DFT results

## Fe2As [P4/nmm]
r2SCAN+rVV10 results
max. atomic moment: 2.91 μB
net magnetization: 0.00 T
spin polarization ratio at the Fermi energy (absolute value): 0.0 %
energy of the lowest non-ferromagnetic order relative to the ferromagnetic state: -5.7 meV per magnetic atom
lab value: ordered moment = 1.28 μB (Cu2Sb type, for Fe, site M(I))

## Ag2CdFe2Se5 [Cmc2_1]
r2SCAN results
max. atomic moment: 3.46 μB
net magnetization: 0.00 T
energy of the lowest non-ferromagnetic order relative to the ferromagnetic state: -423 meV per magnetic atom